First-principles data

Formula; Symmetry; Theory; Result
AgPuRuO6; C2/c; r2SCAN meta-GGA; "Ag-site μ_spin magnitude (incl. SOC) 0.17 Bohr magnetons; Pu-site μ_spin magnitude (incl. SOC) 2.36 Bohr magnetons; Ru-site μ_spin magnitude (incl. SOC) 1.11 Bohr magnetons"
YbSbI6; C2; r2SCAN+rVV10; Yb-site μ_spin magnitude (incl. SOC) 0.51 Bohr magnetons
Gd3U2O10; Cm; r2SCAN+U; "Gd-site μ_spin magnitude (incl. SOC) 6.84 Bohr magnetons; total spin magnetization with SOC 6.05 μB per formula unit"
Rb3Pu3NbS8; R-3m; r2SCAN+rVV10; "Pu-site μ_spin magnitude (incl. SOC) 4.50 Bohr magnetons; Nb-site μ_spin magnitude (incl. SOC) 0.78 Bohr magnetons; total spin magnetization with SOC 15.54 μB per formula unit"
BaIn2PaBr8; P2/m; r2SCAN+rVV10; "Pa-site μ_spin magnitude (incl. SOC) 0.89 Bohr magnetons; total spin magnetization with SOC 0.93 μB per formula unit"
CoCrTe4; P2/m; r2SCAN+rVV10; "Co-site μ_spin magnitude (incl. SOC) 0.21 Bohr magnetons; Cr-site μ_spin magnitude (incl. SOC) 2.99 Bohr magnetons"
Sr2ZnPtO6; R-3; r2SCAN meta-GGA; "Pt-site μ_spin magnitude (incl. SOC) 0.45 Bohr magnetons; O-site μ_spin magnitude (incl. SOC) 0.14 Bohr magnetons; total spin magnetization with SOC 1.53 μB per formula unit"
Mg3CrAu12; P4/mmm; r2SCAN meta-GGA; "Cr-site μ_spin magnitude (incl. SOC) 3.91 Bohr magnetons; total spin magnetization with SOC 4.50 μB per formula unit"